We ran GFN1-xTB (tight binding) on orthorhombic CSi3 in #42 and found that its volume of the conventional unit cell (Z = 4) is 267.8 Å³.
When CuScO2 in P-6m2 is calculated with rigid-ion Morse (force field), the volume of the conventional unit cell is 44.48 Å³ and the number of formula units Z is 1.
We ran DFT-r2SCAN on Ba2SrCa in Immm and found that its volume of the conventional unit cell is 461.6 Å³ and its number of formula units Z is 2.
We ran r2SCAN+U on BaMn3(BO3)4 in R32 and found that its volume of the conventional unit cell (hexagonal axes, 60 atoms) is 626.4 Å³.
When orthorhombic Sr2PtO4 in #64 is calculated with DFT-r2SCAN, the volume of the conventional unit cell (28 atoms) is 394.2 Å³.
We ran r2SCAN+rVV10 on rhombohedral Sr3O2(OH)2 in #166 and found that its volume of the conventional unit cell (hexagonal axes, 27 atoms) is 386.9 Å³.
When cubic NbN in #225 is calculated with DFT-PBE, the volume of the conventional unit cell (8 atoms) is 87.30 Å³ and the volume per atom is 10.91 Å³.
When tetragonal Hf2GeSiO8 in #82 is calculated with DFT-PBEsol, the volume of the conventional unit cell is 237.6 Å³, the number of atoms in the cell is 24 and the volume per atom is 9.902 Å³.
When monoclinic Lu2S3O in #8 is calculated with MACE-MPA-0+D3(BJ) (machine-learned potential), the volume of the conventional unit cell (Z = 2) is 235.0 Å³.
When Nb3Mo5 in Cmmm is calculated with GAM, the volume of the conventional unit cell is 265.0 Å³ and the number of atoms in the cell is 16.
When monoclinic La5Cu2Zn5 in #12 is calculated with DFT-r2SCAN, the volume of the conventional unit cell (Z = 2) is 591.1 Å³.
We ran DFT-r2SCAN on rhombohedral ScInGaCrO6 in #146 and found that its volume of the conventional unit cell (hexagonal axes) is 327.3 Å³, its number of atoms in the cell is 30 and its volume per atom is 10.91 Å³.
We ran DFT-r2SCAN on rhombohedral Ca2CuO2Br in #166 and found that its volume of the conventional unit cell (hexagonal axes) is 344.4 Å³ and its number of atoms in the cell is 18.
We ran DFT-PBEsol on BaPbTi2O6 in I4mm and found that its volume of the conventional unit cell (20 atoms) is 253.8 Å³.
We ran DFT-PBE on trirutile LiMgFeF6 in #102 and found that its volume of the conventional unit cell is 204.7 Å³ and its number of formula units Z is 2.
We ran PET-OMat-S+D3(BJ) (machine-learned potential) on cubic Al4SbAs3 in #215 and found that its volume of the conventional unit cell (8 atoms) is 194.4 Å³.
When Ba2IrNiO6 in Fm-3m is calculated with DFT-r2SCAN, the volume of the conventional unit cell is 518.8 Å³ and the number of formula units Z is 4.
We ran DFT-r2SCAN on tetragonal Cs2CI in #122 and found that its volume of the conventional unit cell (32 atoms) is 1361 Å³.
We ran DFT-PBEsol on orthorhombic Zn2SiO4 in #36 and found that its volume of the conventional unit cell is 251.1 Å³ and its number of formula units Z is 4.
When orthorhombic AgCu2PS4 in #31 is calculated with BEEF-vdW, the volume of the conventional unit cell (16 atoms) is 310.2 Å³.
When hexagonal La12PdAuIn4 in #189 is calculated with DFT-r2SCAN, the volume of the conventional unit cell (Z = 1) is 577.0 Å³.
When cubic Be4N2S in #227 is calculated with r2SCAN+rVV10, the volume of the conventional unit cell (56 atoms) is 477.1 Å³.
We ran DFT-r2SCAN on Nb4O5 in P42/nmc and found that its volume of the conventional unit cell (18 atoms) is 213.5 Å³.
We ran DFT-r2SCAN on tetragonal Ta5RhPt4 in #123 and found that its volume of the conventional unit cell is 160.3 Å³ and its number of atoms in the cell is 10.
We ran DFT-r2SCAN on GdZnSi in P-6m2 and found that its volume of the conventional unit cell is 60.15 Å³, its number of formula units Z is 1 and its volume per atom is 20.05 Å³.
When HfNb2CN2 in P-3m1 is calculated with MACE-MPA-0 (machine-learned potential), the volume of the conventional unit cell is 68.21 Å³ and the number of formula units Z is 1.
We ran r2SCAN+rVV10 on InSnBi in I41md and found that its volume of the conventional unit cell is 446.3 Å³ and its number of formula units Z is 4.
We ran PBE+D3(BJ) on orthorhombic SiS2 and found that its volume of the conventional unit cell is 284.0 Å³ and its number of formula units Z is 4.
We ran r2SCAN+rVV10 on tetragonal CsMgSb in #129 and found that its volume of the conventional unit cell (6 atoms) is 214.1 Å³ and its volume per atom is 35.69 Å³.
When LaSnPb2 in P4/mmm is calculated with PET-OMAD-S (machine-learned potential), the volume of the conventional unit cell is 114.2 Å³, the number of formula units Z is 1 and the volume per atom is 28.55 Å³.
We ran DFT-PBE on hexagonal LiBC in #187 and found that its volume of the conventional unit cell (3 atoms) is 23.19 Å³.
When HfW3Pd4Si4 in Pm is calculated with SevenNet-0 (machine-learned potential), the volume of the conventional unit cell is 179.2 Å³ and the number of formula units Z is 1.